Cs<sub>2</sub>AlP<sub>3</sub>O<sub>10</sub> (space group P2<sub>1</sub>/c, monoclinic), at 600 K by DFT (r2SCAN) → lattice thermal conductivity κ<sub>L</sub> 0.65 W m-1 K-1, phonon thermal conductivity of the isotopically pure crystal 0.65 W m-1 K-1, phonon thermal conductivity κ<sub>ph</sub> in grains of size 100 nm 0.64 W m-1 K-1, phonon thermal diffusivity D<sub>ph</sub> 0.30 mm²/s, C<sub>V</sub>/V 2.18 MJ/(m³ K), specific-heat-weighted anharmonic phonon linewidth in percent of frequency 7.6
orthorhombic perovskite CaRuO<sub>3</sub>, at 300 K by DFT (r2SCAN) (remark: metallic, and in good metals electrons carry most of the heat; the lattice part leaves out scattering by electrons, so may be too high) → κ<sub>lat</sub> (a axis) 9.2 W m-1 K-1, κ<sub>lat</sub> (b axis) 8.8 W m-1 K-1, lattice thermal conductivity along the c axis 8.1 W m-1 K-1
CsNdS<sub>2</sub> (space group P6<sub>3</sub>/mmc, hexagonal), at 300 K by r2SCAN+rVV10 → lattice thermal conductivity κ<sub>L</sub> 3.5 W m-1 K-1, phonon thermal conductivity of the isotopically pure crystal 3.5 W m-1 K-1, phonon thermal conductivity κ<sub>ph</sub> in grains of size 100 nm 2.4 W m-1 K-1, phonon thermal diffusivity D<sub>ph</sub> 2.7 mm²/s, C<sub>V</sub>/V 1.28 MJ/(m³ K), specific-heat-weighted anharmonic phonon linewidth in percent of frequency 1.7
Ga<sub>7</sub>S<sub>10</sub> (space group R32, rhombohedral), at 300 K by DFT (r2SCAN) → κ<sub>lat</sub> (a axis) 4.1 W m-1 K-1, κ<sub>lat</sub> (b axis) 4.1 W m-1 K-1, lattice thermal conductivity along the c axis 6.8 W m-1 K-1
In<sub>4</sub>Te<sub>3</sub> (space group Pnnm, orthorhombic), at 300 K by r2SCAN+rVV10 → lattice thermal conductivity κ<sub>L</sub> 0.67 W m-1 K-1, phonon thermal conductivity of the isotopically pure crystal 0.67 W m-1 K-1, phonon thermal conductivity κ<sub>ph</sub> in grains of size 100 nm 0.51 W m-1 K-1, phonon thermal diffusivity D<sub>ph</sub> 0.52 mm²/s, C<sub>V</sub>/V 1.27 MJ/(m³ K), specific-heat-weighted anharmonic phonon linewidth in percent of frequency 3.6
TbBi2O4Cl (space group P4/mmm), at 600 K by DFT (r2SCAN) → κ<sub>lat</sub> (a axis) 4.6 W m-1 K-1, κ<sub>lat</sub> (b axis) 4.6 W m-1 K-1, lattice thermal conductivity along the c axis 0.69 W m-1 K-1
Mn<sub>2</sub>ScInO<sub>6</sub> (space group R3, rhombohedral), at 300 K by r2SCAN+U → κ<sub>lat</sub> (a axis) 8.2 W m-1 K-1, κ<sub>lat</sub> (b axis) 8.2 W m-1 K-1, lattice thermal conductivity along the c axis 8.5 W m-1 K-1
Ba2V(BO3)2 (space group C2/m), at 300 K by r2SCAN+U → κ<sub>lat</sub> (a axis) 3.8 W m-1 K-1, κ<sub>lat</sub> (b axis) 2.9 W m-1 K-1, lattice thermal conductivity along the c axis 2.3 W m-1 K-1